First-principles data

## Br6 Ca1 Cs1 Ti1 (C2, monoclinic)
r²SCAN+U+rVV10 results
mean Bader charge (Cs): 0.88 e
mean Bader charge (Ca): 1.56 e
mean Bader charge (Ti): 1.83 e
mean Bader charge (Br): -0.71 e

## As4 Cl7 Hg6 Ti1 (Pa-3, cubic)
r²SCAN+rVV10 results
mean Bader charge (Hg): 0.41 e
mean Bader charge (Ti): 1.89 e
mean Bader charge (As): 0.08 e
mean Bader charge (Cl): -0.67 e